| formula | space group | method | result |
|---|---|---|---|
| SrHg₃Ga | #107 | DFT (r2SCAN) | unit cell volume (10 atoms) 254.1 Å³ |
| Li₆Gd₂UN₆ | #162 | DFT (r2SCAN) | unit cell volume (15 atoms) 173.4 Å³ |
| BaSr₃Cu₂ | #12 | r2SCAN+rVV10 | unit cell volume 944.9 Å³; number of atoms in the cell 24 |
| rock-salt titanium monocarbide | - | DFT (PBE) | unit cell volume 81.36 Å³; number of formula units Z 4 |
| MnTe₂ (manganese ditelluride) | #194 | rev-vdW-DF2 | unit cell volume (6 atoms) 150.3 Å³ |
| Ni₂CuZn | #51 | DFT (r2SCAN) | unit cell volume (Z = 2) 90.00 Å³ |
| NbFeGa₅ | #123 | DFT (r2SCAN) | unit cell volume 106.3 Å³; number of formula units Z 1 |
| ScPdCu | #63 | DFT (PBEsol) | unit cell volume (Z = 4) 191.1 Å³; volume per atom 15.93 Å³ |